Computed values

Ag2GaBS4 (space group I-4) was studied in DFT-r2SCAN (remark: signs depend on the cell's orientation), where its second-harmonic coefficient (d31) equals -17.9 pm/V and its second-harmonic coefficient (d14) equals 15.5 pm/V.
Within MS1, TaPt3Se8 (space group P-3m1) is found to have a density of states within about 0.4 eV of the Fermi level of 0.209 states/eV per atom.
CrRhSnO6 (space group P4_2nm) was studied in r²SCAN+U, where its states at the Fermi level per eV per atom of its element (Cr 3d) equals 0.12, its states at the Fermi level per eV per atom of its element (Rh 4d) equals 0.12, its states at the Fermi level per eV per atom of its element (Sn 5s) equals 0.002, its states at the Fermi level per eV per atom of its element (Sn 5p) equals 0.002 and its states at the Fermi level per eV per atom of its element (O 2p) equals 0.040.
Within DFT-HSE06, Li2MgGe (space group F-43m) is found to have a theoretical smallest direct gap of 1.950 eV.
AgNbO3/K0.5Ag0.5Ta0.75Sb0.25O3 (substrate: K0.5Ag0.5Ta0.75Sb0.25O3(001)) was studied in a dielectric-dependent hybrid with spin–orbit coupling (remark: this method failed a lab check: barrier for electrons), where its electron barrier from the first layer into the second equals 0.841 eV.
VCoAs (space group F-43m) (temperature: 300) was studied in self-consistent phonons (a learned potential corrected by r²SCAN, on DFT's structure as the potential relaxed it when warm), where its lowest static frequency in the superlattice at 300 K by SCPH in a potential corrected to r2SCAN equals 77 cm⁻¹, its static frequency of the softest mode that doubles the cell at 300 K by SCPH in a potential corrected to r2SCAN equals 116 cm⁻¹, its static frequency of the lowest optical mode at Γ at 300 K by SCPH in a potential corrected to r2SCAN equals 237 cm⁻¹, its anharmonicity σ, with zero-point motion, at 300 K by SCPH in a potential corrected to r2SCAN equals 0.22, its volume at 300 K by SCPH in a potential corrected to r2SCAN equals 14.05 Å³ per atom and its vibrational free energy at 300 K by SCPH in a potential corrected to r2SCAN equals -6.2 meV per atom.
Within r²SCAN+rVV10, a hexagonal WN (0001)/rhombohedral GeTe (11-20) stack is found to have a shortest distance across of 2.49 Å and an interface dipole of 0.556 eV.
Y2Ge2O7 (space group P-1) was studied in DFT-HSE06, where its theoretical least direct gap equals 5.53 eV and its theoretical band gap with spin-orbit coupling equals 5.40 eV.
Within DFT-r2SCAN, BaAu6Si2 (space group P4/mmm) is found to have a wavelength (dip in reflectance) of 620 nm and a reflectance (dip in reflectance) of 43 %.
Within r²SCAN+U, Be19CrO20 (space group P-4m2) (remark: without LO-TO splitting) is found to have a highest zone-center phonon of 1099 cm-1.
Within DFT-r2SCAN, BaMg2OsH8 (space group P42/mmc) is found to have a mean Bader charge (Ba) of 1.50 e, a mean Bader charge (Mg) of 1.67 e, a mean Bader charge (Os) of -0.21 e and a mean Bader charge (H) of -0.58 e.
Within r²SCAN+rVV10, PtC8H12S4 (space group P-1) is found to have a distance to the next valence band of 1.04 eV.
Ag2CdSiTe2Se2 (space group C2) was studied in r²SCAN and r²SCAN+rVV10, where its static dielectric constant equals 11.0.
Within DFT-r2SCAN, CaLaGa3S7 (space group P2_1) is found to have a rms displacement along one axis at 0 K (Ca) of 0.065 Å, a rms displacement along one axis at 0 K (La) of 0.040 Å, a rms displacement along one axis at 0 K (Ga) of 0.044 Å and a rms displacement along one axis at 0 K (S) of 0.056 Å.
Within DFT-r2SCAN, Ba3Pt2Ga9 (space group Immm) is found to have an absorption of a small sphere in water (400 to 700 nm) of 17 μm²/μm³ and an absorption of a small sphere in water (700 to 1350 nm) of 5.0 μm²/μm³.
ZrTi3N4 (space group Pm-3m) (at 300 K) was studied in DFT-r2SCAN, where its median free path (heat carriers) equals 130 nm, its median speed (heat carriers) equals 4.9 km/s and its median lifetime (heat carriers) equals 26 ps.